DFT results

compound	functional	remark	thermal conductivity (Allen-Feldman, 300 K) [W/(m K)]	heat diffusivity at room temperature [mm²/s]
lanthanum niobium oxide glass (La0.63Nb0.37O1.87)	r2SCAN+rVV10	a learned potential made the glass; this method failed its lab check; its conductivities tend to be low	0.706	0.325